First-principles data

CaYPd4In2 [P-6m2], (10-10) surface, ending in half a plane of In over YPd2 by r2SCAN → work function 3.87 eV
Ga4GeSb2Se [I-42m], at 600 K by r²SCAN+rVV10 → lattice thermal conductivity 4.5 W/(m K), isotopically pure lattice thermal conductivity 4.5 W/(m K), lattice thermal conductivity in 100 nm grains 2.8 W/(m K), lattice thermal diffusivity 2.9 mm²/s, isochoric heat capacity 1.57 MJ/(m³ K), heat capacity weighted anharmonic linewidth percent of frequency 2.1
CaGa3Al4 [P4/mmm] by r2SCAN → shear modulus 35.3 GPa, Young's modulus 89.9 GPa, Poisson ratio 0.27, density 3.80 g/cm³, hydrostatic bulk modulus 65.5 GPa, universal anisotropy index 0.23
body-centered cubic Mo(110) grown on γ-Sr2GeSe4(100) by r²SCAN+rVV10 → shortest distance across 2.48 Å, interface dipole 1.72 eV
TbCl2F [C2/c] by r2SCAN → electron effective mass 2.00 m_e
monoclinic B2C3Th3 [P2/m, #10] by r2SCAN → interband ε2 (0.5 eV) 36, interband ε2 (0.75 eV) 24, interband ε2 (1 eV) 19, interband ε2 (1.25 eV) 14, interband ε2 (1.5 eV) 12, interband ε2 (2 eV) 12
rhombohedral GaInO4Zn [R3m, #160], Li-for-Zn substitution by r²SCAN with HSE06 band edges → unpaired electrons (charge +2) 1, unpaired electrons (charge +1) 0.00, unpaired electrons (charge 0) 1, unpaired electrons (charge -1) 0.00
cubic HfMgPtZn(1 1 0) [F-43m, #216], 6.8 Å slab by HSE06 → calculated band gap 0.00 eV
monoclinic K3PaSe6Tl2 [C2/m, #12] by r²SCAN+rVV10 → field gradient Vzz (Tl) -1.31 ×10²¹ V/m², field gradient's asymmetry (Tl) 0.34
monoclinic Ag3NiO8Pd3 [C2/m, #12] by r²SCAN+U (remark: elastically unstable) → elastic constant (C11) 195 GPa, elastic constant (C12) 101 GPa, elastic constant (C13) 69.2 GPa, elastic constant (C22) 235 GPa, elastic constant (C23) 114 GPa, elastic constant (C33) 159 GPa
monoclinic GaIrMnO6 [C2/c, #15], T = 600 K by r²SCAN+U → frequency below which heat is carried (50%) 73 cm-1, frequency below which heat is carried (90%) 209 cm-1
CuAgAu [P21/m] by r2SCAN → nearest neighbours (Cu–Cu) 2.45 Å, nearest neighbours (Cu–Ag) 2.63 Å, nearest neighbours (Cu–Au) 2.71 Å
wolframite-type ZnWO4(010) with an InSe(0001) [P-6m2] overlayer by r²SCAN+rVV10 with HSE06 band edges → valence offset (film less substrate) 2.46 eV, conduction offset (film less substrate) -0.786 eV
tetragonal Ga2MgTe4 [I-42m, #121] by r²SCAN+rVV10 → calculated least direct gap 0.96 eV, calculated band gap with spin-orbit coupling 0.72 eV
tetragonal KLaSe4 [P4/nbm, #125] by r2SCAN → r2SCAN gap without the coupling 1.13 eV
orthorhombic Al2As4Ca3 [Pnnm, #58] by r2SCAN → elastic constant (C11) 52.5 GPa, elastic constant (C12) 35.8 GPa, elastic constant (C13) 31.9 GPa, elastic constant (C22) 113 GPa, elastic constant (C23) 34.7 GPa, elastic constant (C33) 125 GPa
triclinic H8N2O13P4Sn [P-1, #2] by r²SCAN+rVV10 → electron mass within layers 0.71 m_e, electron density of states mass 0.80 m_e, effective density of conduction states at 300 K 1.8e+19 per cm³, distance to the next conduction band 0.09 eV, hole mass 43 m_e, hole mass within layers 30 m_e
Dy2O2Te [I4/mmm] by r²SCAN shifted to the HSE06 gap → refractive index at long wavelengths 2.51, electronic permittivity 6.32, refractive index at 589 nm 2.69, birefringence at long wavelengths 0.249, birefringence at 589 nm 0.355, onset of direct absorption at 1 per μm 2.96 eV
AsO5Ta, (100) film, ca. 10 Å thick, in the ordered crystal's own setting, outermost O sites occupied by S by MS0 → ionization potential 6.49 eV
L12 GeMn3, T = 300 K by r2SCAN → median free path (heat carriers) 15 nm, median speed (heat carriers) 2.4 km/s, median lifetime (heat carriers) 6.0 ps
WO2Cl2 [Pmc21], -2% biaxial strain in the (100) plane by rVV10 (remark: without LO-TO splitting) → highest zone-center phonon 987 cm-1
tetragonal Bi2O2Se(103) with a cubic CuBr(110) overlayer by r²SCAN+rVV10 with HSE06 band edges → valence offset (film less substrate) 0.56 eV
BaTh(PO4)2 [C2] by r2SCAN → electrons per atom (filled shells, P 3p) 1.0, band centre from the valence band top (filled shells, P 3p) -4.64 eV, electrons per atom (filled shells, O 2p) 5.0, band centre from the valence band top (filled shells, O 2p) -2.34 eV
Li4GeO4 [Cmcm], Ge vacancy by r²SCAN with HSE06 band edges (remark: further charges may be stable) → transition level above valence band (+3/+2) 0.08 eV, transition level below conduction band (+3/+2) 6.11 eV, transition level above valence band (+2/+1) 1.64 eV, transition level below conduction band (+2/+1) 4.55 eV, transition level above valence band (+1/0) 1.81 eV, transition level below conduction band (+1/0) 4.38 eV
monoclinic BiInO3(1 1 -1) [C2/c, #15], O termination above BiO2, from the bulk band edges by r2SCAN → surface ionization energy 7.00 eV
triclinic Ba8Fe7GaO28Si4(1 1 0) [P1, #1], alt. termination by r²SCAN+U → surface energy 0.80 J/m2
Mg3VO4 [Cmmm], (241) surface, ending in Mg3VO4 over Mg3VO4, from the bulk band edges by HSE06 → surface ionization energy 4.30 eV
trigonal Ag2FeO8RbV2 [P-3, #147], T = 300 K by r²SCAN+U → cubic forces at classical thermal displacements percent of harmonic 17, four phonon percent of heat carrying phonons scattering 22, tunnelling percent of conductivity 19
orthorhombic S3SeSnZr [Pmn21, #31] by r²SCAN+rVV10 → bulk over shear modulus 1.72, longitudinal sound speed 3.67 km/s, transverse sound speed 2.10 km/s, mean sound speed 2.34 km/s, Debye temperature 241 K, minimum lattice thermal conductivity 0.53 W/(m K)
K3Y2TiS6 [C2/m] by r²SCAN shifted to the HSE06 gap → refractive index at long wavelengths 2.12, electronic permittivity 4.51, refractive index at 589 nm 2.22, birefringence at long wavelengths 0.135, birefringence at 589 nm 0.183, onset of direct absorption at 1 per μm 2.40 eV
Fd-3m C(100) on Pm-3m SrTiO3(100) by r²SCAN+rVV10 → work of separation 2.90 J/m², shortest distance across 1.41 Å
rhombohedral AlAu4CaMg2 [R-3m, #166] by r2SCAN → colour CIELAB (L*) 85, colour CIELAB (a*) 2, colour CIELAB (b*) -4, colour CIELAB (C*) 4